Crystal & Space group & Case & Theory & Remark & Result \\
\hline
Ga2AlBN4 & P3m1 & - & hybrid DFT (HSE06) & - & transverse speed of sound in a polycrystal 3.870 km/s; elastic Debye temperature 605.9 K \\
MgCdSi$_{2}$P$_{4}$ & I$\bar{4}$ & Sb$_{Si}$ & the study of a defect (r²SCAN, along one configuration coordinate) & - & width of the defect's emission band at half its height, at 300 K 0.31 eV; defect's Huang-Rhys factor 9.0 \\
Si$_{0.8}$Sr$_{0.2}$O$_{1.8}$/GaN & - & - & r²SCAN with hybrid band edges & a learned potential made the glass & hole barrier 1.84 eV \\
Y$_{40}$O$_{60}$ glass & - & Cu$_{i}$, ⟨…⟩ over sites & hybrid DFT (HSE06) & this method failed its lab check; a learned potential made the glass & transition level above valence band (0/-1) 3.73 eV; transition level below conduction band (0/-1) 1.42 eV; transition level above valence band (+1/-1) 4.03 eV; transition level below conduction band (+1/-1) 1.13 eV \\
Na$_{2}$SO$_{3}$ & P$\bar{3}$ & - & DFT (r2SCAN) & - & electron Frohlich coupling 5.26; electron polaron binding 268 meV; electron polaron mass 6.5 m_e; hole Frohlich coupling 9.77; mean longitudinal polar phonon 47 meV \\
RbBiP$_{2}$S$_{6}$ & P2$_{1}$ & - & r²SCAN shifted to the HSE06 gap with spin–orbit coupling & - & refractive index at long wavelengths 2.54; electronic permittivity 6.43; refractive index at 589 nm 2.81; birefringence at long wavelengths 0.063; birefringence at 589 nm 0.073; onset of direct absorption at 1 per μm 2.55 eV \\
Cu$_{2}$InBS$_{4}$ & I$\bar{4}$ & As$_{S}$, site fraction 1/20 & PBEsol+D3(BJ) & doubtful: the moment doesn't fit the electron count, so bands are partly filled on this k-mesh & net spin moment of the cell 0.859 μB; largest spin moment on one atom 0.115 μB \\
LaMg$_{3}$Ag$_{2}$ & P6/mmm & - & DFT (r2SCAN) & - & formation energy -0.23 eV per atom \\
Tl2BaIrO6 & Pmn21 & 193Ir Mössbauer spectrum & DFT (r2SCAN) & - & isomer shift against Ir metal (Ir) 0.00 mm/s \\
Ca$_{2}$Rh$_{5}$InB$_{2}$ & P4/mbm & - & DFT (r2SCAN) & - & field gradient Vzz (Ca) 4.67 ×10²¹ V/m²; field gradient's asymmetry (Ca) 0.32; quadrupole coupling size (Ca) 4.61 MHz; highest NQR line (Ca) 0.978 MHz; field gradient Vzz (In) 7.78 ×10²¹ V/m²; field gradient's asymmetry (In) 0.00 \\
Ru contact to AlSb (110) & - & - & r²SCAN with HSE06 band edges & this method failed a lab check: a barrier's change between two contacts on one III–V crystal; this method failed a lab check: a barrier's change between two nitrides or other such compounds on Si or Ge & electron barrier 0.63 eV; hole barrier 0.94 eV \\
Ca11Al14O32 & C2 & Cl on O's site, site 4c at 0.22 0.3 0.63 & r²SCAN with HSE06 band edges & further charges may be stable & emission width at 300 K (hole capture at charge -1) 0.70 eV \\
LiLuPtPb & F$\bar{4}$3m & - & DFT (r2SCAN) & - & interband ε2 (0.5 eV) 13; interband ε2 (0.75 eV) 14; interband ε2 (1 eV) 12; interband ε2 (1.25 eV) 11; interband ε2 (1.5 eV) 13; interband ε2 (2 eV) 20 \\
La$_{2}$Pt$_{4}$Ga$_{3}$Bi & P$\bar{4}$m2 & - & DFT (r2SCAN) & - & density 11.8 g/cm³ \\
NiPtBr$_{6}$ & R$\bar{3}$ & - & DFT (PBEsol) & not the ground state & formation energy -0.39 eV per atom \\
TaPt$_{2}$ & Cmcm & shear strain of +3% between the [001] and [100] directions & DFT (PBEsol) & - & lowest optical phonon at the zone centre (negative if imaginary) 60.96 cm⁻¹ \\